1. ZnRu2Sc3 in P4/mmm, no. 123: HSE DOS near EF (about ±0.2 eV) 0.523 states/eV per atom
2. AlCuMg2, film with its surfaces parallel to the (0001) planes, about 13 Å thick (on the ordered crystal's own axes), with Zn for the outermost Mg: DFT-LDA DOS near EF (about ±0.2 eV) 0.291 states/eV per atom
3. PbGa4Zn3Sr2 in P-4m2, no. 115, +1.6% uniaxial strain along [110]: WC DOS near EF (about ±0.2 eV) 0.337 states/eV per atom
4. Al4CuIr2 in R-3m, no. 166: GAM DOS near EF (about ±0.2 eV) 0.284 states/eV per atom
5. YZr8 in P6/mmm, on the lattice of ScZr8: r²SCAN DOS near EF (about ±0.2 eV) 0.628 states/eV per atom
6. gamma-CuTi-type AgTi(101), 5.4 Å film: rMS-RPBEl (remark: doubtful) DOS near EF (about ±0.2 eV) 1.076 states/eV per atom
7. ReV in Imma, no. 74: DFT-LDA DOS near EF (about ±0.2 eV) 0.558 states/eV per atom, avg. Fermi velocity vF 5.635 10⁵ m/s
8. TaGe2 in P4/nmm, no. 129: WC DOS near EF (about ±0.2 eV) 0.377 states/eV per atom